At the r2SCAN+rVV10 level, potassium niobium tungsten oxide (K3NbWO7) (Pnnm, No. 58) shows a magnetic moment of 0.00 μB/formula unit.
At the DFT (r2SCAN) level, cadmium manganese telluride (CdMnTe2) (Pmn21, No. 31) (remark: not the ground state) shows a magnetic moment of 5.0 μB/formula unit.
At the r2SCAN+rVV10 level, TcIn32As7P24 (P1, No. 1) (remark: the magnetic order is undecided) shows a magnetic moment of 0.00 μB/formula unit.
At the DFT (PBEsol) level, Ti2CSb (P63/mmc, No. 194) shows a magnetic moment of 0.00 μB/formula unit.
According to DFT (r2SCAN), the Hf-Pd compound Hf3Pd4 (R-3, No. 148) has a magnetic moment of 0.00 μB/formula unit.
According to DFT (r2SCAN), ruthenium iridium oxide (Ru7IrO16) (Immm, No. 71) has a magnetic moment of 0.63 μB/formula unit.
At the DFT (r2SCAN) level, ScHfZr2N4 (R-3m) shows a magnetic moment of 0.00 μB/formula unit.
According to r2SCAN+U, manganese chromium ruthenium oxide (Mn2CrRuO6) (R3, No. 146) has a magnetic moment of 4.0 μB/formula unit.